DFT results

At the r²SCAN+U level, hexagonal cesium iron fluoride (Cs$_{3}$Fe$_{2}$F$_{9}$) in P6$_{3}$/mmc shows a Weiss constant θ of 9.0 K.